{"formula": "ZrGaZn2", "sg": "I4/mmm", "xc": "DFT (r2SCAN)", "unit cell volume (Z = 2) [Å³]": 135.3, "volume per atom [Å³]": 16.91}